DFT results

We ran Boltzmann equation in r2SCAN+U on infinite-layer FeSrO2 (temperature: 300) and found that its r2SCAN+U average phonon linewidth-to-frequency ratio at 300 K is 3.0 % and its wave-like tunneling fraction of the lattice thermal conductivity at 300 K from the Boltzmann transport equation with r2SCAN+U is 3.59 %.